First-principles data

compound & symmetry & functional & remark & result \\
\hline
CsI3Sn & Pnma & rev-vdW-DF2 & it relaxed far from the starting structure & conventional cell volume 915.6 Å³; number of atoms in the cell 20 \\
C15 Ir2Nd & - & MS2 & - & volume of the unit cell 435.1 Å³; number of atoms in the cell 24 \\
STi & P63/mmc & PBEsol & - & volume of the unit cell (Z = 2) 57.13 Å³ \\
Cd3FeSe4 & P-4m2 & r2SCAN & - & volume of the unit cell 218.2 Å³; number of atoms in the cell 8; volume per atom 27.27 Å³ \\